{"compound": "Ag1 Ba2 Si1", "space_group": "R3m", "method": "r2SCAN+rVV10", "d ln μ/d ln V of the magnetic moment μ": -1.85, "bulk modulus B [GPa]": 14.4}